{"formula": "Sc2TiCu", "sg": "P4/mmm", "xc": "r2SCAN", "magnetic moment per atom [μB per atom]": 0.0}
{"formula": "SrMn2GaGe", "sg": "I4mm", "xc": "r2SCAN", "magnetic moment per atom [μB per atom]": 0.0}
{"formula": "Pr3P2", "sg": "C2/m", "xc": "r2SCAN+D4", "remark": "4f moments left out; the magnetic order is undecided", "magnetic moment per atom [μB per atom]": 0.1}
{"formula": "FeBr3", "sg": "R-3", "xc": "HSE06", "remark": "not the ground state", "magnetic moment per atom [μB per atom]": 1.2}
{"formula": "LiInUBr6", "sg": "P-31c", "xc": "r2SCAN+U", "magnetic moment per atom [μB per atom]": 0.2}
{"formula": "Mg3Mo", "sg": "P4/nmm", "xc": "r2SCAN", "magnetic moment per atom [μB per atom]": 0.0}
{"formula": "Zn2SnSeSCl4", "sg": "Pcca", "xc": "r2SCAN+rVV10", "magnetic moment per atom [μB per atom]": 0.0}
{"formula": "Pu2ClF4", "sg": "R-3m", "xc": "r2SCAN+U", "magnetic moment per atom [μB per atom]": 1.6}
{"formula": "NiTeO2", "sg": "R-3m", "xc": "r2SCAN+U", "magnetic moment per atom [μB per atom]": 0.0}
{"formula": "Zr4Co3Si", "sg": "Pm", "xc": "r2SCAN", "magnetic moment per atom [μB per atom]": 0.1}
{"formula": "HoBiS3", "sg": "Pnma", "xc": "r2SCAN", "remark": "4f moments left out", "magnetic moment per atom [μB per atom]": 0.0}
{"formula": "FeAlO4", "sg": "I4_1md", "xc": "PBEsol", "magnetic moment per atom [μB per atom]": 0.0}
{"formula": "cubic ZrO2", "xc": "r2SCAN", "magnetic moment per atom [μB per atom]": 0.0}
{"formula": "Au2UI8", "sg": "P-1", "xc": "r2SCAN+rVV10", "magnetic moment per atom [μB per atom]": 0.0}
{"formula": "TiCo6Ga5", "sg": "Cmmm", "xc": "r2SCAN", "magnetic moment per atom [μB per atom]": 0.0}
{"formula": "Cr2IrC", "sg": "P6_3/mmc", "xc": "r2SCAN", "magnetic moment per atom [μB per atom]": 0.0}
{"formula": "HfVGe", "sg": "I4/mmm", "xc": "r2SCAN", "magnetic moment per atom [μB per atom]": 0.0}
{"formula": "MnB2O4", "sg": "C2/c", "xc": "r2SCAN+U", "magnetic moment per atom [μB per atom]": 0.0}
{"formula": "Ca2IrO4", "sg": "I41/acd", "xc": "r2SCAN", "magnetic moment per atom [μB per atom]": 0.1}
{"formula": "C12H10CoN2O6", "sg": "C2/c", "xc": "r2SCAN+rVV10", "magnetic moment per atom [μB per atom]": 0.0}
{"formula": "Mn2(TeO3)Br2", "sg": "P2_1/m", "xc": "r2SCAN+U+rVV10", "magnetic moment per atom [μB per atom]": 0.0}
{"formula": "Ag2CoSnS4", "sg": "I-42m", "case": "+0.8% biaxial strain in the (100) plane", "xc": "r2SCAN+rVV10", "magnetic moment per atom [μB per atom]": 0.0}
{"formula": "Fe8B3C", "sg": "P422", "xc": "PBEsol+SOC", "magnetic moment per atom [μB per atom]": 1.2}
{"formula": "Li3SbS4", "sg": "Pmn2_1", "xc": "HSE06+D3", "magnetic moment per atom [μB per atom]": 0.0}
{"formula": "RhNi3", "sg": "I4/mmm", "xc": "MS0", "magnetic moment per atom [μB per atom]": 0.8}
{"formula": "Sc6In2O", "sg": "Fm-3m", "xc": "r2SCAN", "magnetic moment per atom [μB per atom]": 0.4}
{"formula": "YFePt6", "sg": "P4/mmm", "xc": "r2SCAN", "magnetic moment per atom [μB per atom]": 0.6}
{"formula": "Cu3PtO6", "sg": "P1", "xc": "r2SCAN+U", "magnetic moment per atom [μB per atom]": 0.0}
{"formula": "Pu2Ni2Sn", "sg": "P4/mbm", "xc": "r2SCAN", "magnetic moment per atom [μB per atom]": 0.0}
{"formula": "BaGa2SiSe6", "sg": "P1", "xc": "r2SCAN", "magnetic moment per atom [μB per atom]": 0.0}
{"formula": "CaBiIn2O6", "sg": "R3", "xc": "r2SCAN", "magnetic moment per atom [μB per atom]": 0.0}
{"formula": "TlFe2Br6", "sg": "C2", "xc": "r2SCAN+U+rVV10", "magnetic moment per atom [μB per atom]": 0.0}